Simulation summary

Within DFT-r2SCAN, Cr in dilute solid solution in vanadium selenide (V$_3$Se$_4$) (C2/m, No. 12) (remark: it replaces V) is found to have an enthalpy of solution at saturation of 0.15 eV, a ΔV of 1.8 Å³ per solute atom and an impurity moment μ$_{imp}$ of 2.8 Bohr magnetons.

SrCo$_2$(HAsO$_4$)(AsO$_4$)(OH)·H$_2$O (P2$_1$/c, No. 14) was studied in r2SCAN+U, where its m*$_{DOS}$ (electrons) equals 0.47 mₑ, its effective conduction band density of states (300 K) equals 8.2e+18 cm^-3, its energy distance to the next-lowest conduction band with the same spin orientation equals 0.24 eV, its effective mass of holes equals 47 mₑ, its hole density-of-states effective mass equals 14 mₑ and its effective valence band density of states (300 K) equals 1.4e+21 cm^-3.

Within DFT-r2SCAN, lanthanum aluminum silicide (La$_3$Al$_4$Si$_4$) (Immm, No. 71) is found to have a La 5d contribution to N(E$_F$) in states per eV per La atom of 0.65, a La 4f contribution to N(E$_F$) in states per eV per La atom of 0.17, an Al 3p contribution to N(E$_F$) in states per eV per Al atom of 0.26 and a Si 3p contribution to N(E$_F$) in states per eV per Si atom of 0.20.

Within r2SCAN+U, protactinium vanadium oxide (PaVO$_5$) (Pma2, No. 28) is found to have a compression modulus of 162 GPa.

Within r2SCAN + SOC, intermetallic MoCrNiRu (Pmmm, No. 47) is found to have an anisotropy constant K of 0.40 MJ/m³ and a magnetocrystalline anisotropy energy of 0.13 meV per magnetic atom.

Within SevenNet-0 (machine-learned potential), PbVAsO$_6$ (P312, No. 149) is found to have a mean atomic volume of 13 Å³ per atom.

Within GW (G0W0 from r2SCAN), AuC$_2$N$_3$ (Cmcm, No. 63) is found to have a calculated min. direct gap of 3.440 eV.

Within r2SCAN+U, cadmium iron fluoride (CdFe$_2$F$_6$) (P4$_2$/mnm, No. 136) is found to have a basal-plane hole effective mass of 45 mₑ and a c-axis hole effective mass of 13 mₑ.

zinc-blende MgSe (F-43m) (-1.5% biaxial strain in the (001) plane) was studied in DFT-PBEsol, where its E(ε) − E(0) equals 1.570 meV/atom and its mean in-plane stress (negative in compression) equals -0.655 GPa.

barium iron fluoride (BaFeF$_5$) (P2$_1$/c, No. 14) was studied in r2SCAN+U, where its constant-volume specific heat capacity at 298 K equals 0.524 kJ/(kg K).

Within r2SCAN+rVV10, the hexagonal Ti(0001)/rock-salt NiO(100) interface is found to have a shortest film–substrate distance of 1.96 angstrom.

lithium calcium cobalt nitride (Li$_3$CaCoN$_3$) (R$\bar{3}$, No. 148) was studied in DFT-r2SCAN, where its average Bader charge of Li equals 0.86 e, its average Bader charge of Ca equals 1.49 e, its average Bader charge of Co equals 0.99 e and its average Bader charge of N equals -1.68 e.

delafossite platinum cobaltate (T/K = 300) was studied in r2SCAN+U, where its frequency ω at which the normalized cumulative κ$_L$ reaches 50% equals 107 1/cm and its frequency ω at which the normalized cumulative κ$_L$ reaches 90% equals 293 1/cm.

intermetallic TaW$_4$ (R$\bar{3}$m, No. 166) ((11$\bar{2}$0) plane strained biaxially by -1%) was studied in EAM (force field), where its E(ε) − E(0) equals 5.251 meV/atom and its mean in-plane stress (negative in compression) equals -5.292 GPa.

Ti6TaFe5 (Immm) was studied in DFT-r2SCAN, where its shortest Ti–Fe distance equals 2.59 angstrom and its shortest Ti–Ta distance equals 2.70 angstrom.

Within r2SCAN+U, strontium nickel oxide (Sr$_3$NiO$_5$) (C2/m, No. 12) is found to have a maximum local moment m$_{max}$ of 1.09 Bohr magnetons, a net magnetization of 0.00 T, an absolute DOS spin polarization at E$_F$ of 0.00 % and a FM stabilisation energy against the most favourable competing order of -5 meV per magnetic atom.